compound; symmetry; functional; bulk modulus [GPa]; shear modulus [GPa]; Young's modulus [GPa]
ZrVP; Pnma; r²SCAN; 186; 115; 286
ZrSeS; P3m1; r2SCAN+rVV10; 36; 24; 60